DFT results

V4Ir6AlIn (space group I4/mmm) was studied in AM05, where its volume of the conventional unit cell equals 334.7 Å³ and its number of formula units Z equals 2.

AgCl (space group R3m) was studied in PET-OMAD-S (machine-learned potential), where its unit cell volume (hexagonal axes) equals 458.8 Å³, its number of formula units Z equals 9 and its volume per atom equals 25.49 Å³.

Within DFT-r2SCAN, Nd5Fe4Ni15B6 (space group P6/mmm) is found to have a cell volume V of 381.3 Å³, a number of atoms in the cell of 30 and a volume per atom of 12.71 Å³.

Within DFT-PBE, WSnO4 (space group P4/mmm) is found to have a unit cell volume (6 atoms) of 64.96 Å³.

Mg4Ni9Ge6 (space group P6/mmm) was studied in DFT-r2SCAN, where its unit cell volume equals 257.3 Å³, its number of formula units Z equals 1 and its volume per atom equals 13.54 Å³.

SnTe2 (space group P-3m1) was studied in optB86b-vdW, where its unit-cell volume equals 93.36 Å³ and its number of formula units Z equals 1.

KMoN2 (space group I-42d) was studied in DFT-r2SCAN, where its cell volume V equals 286.9 Å³, its number of formula units Z equals 4 and its volume per atom equals 17.93 Å³.

Within PET-OMAD-S (machine-learned potential), GaAl3P3As (space group Pm) is found to have a unit-cell volume of 167.8 Å³ and a number of atoms in the cell of 8.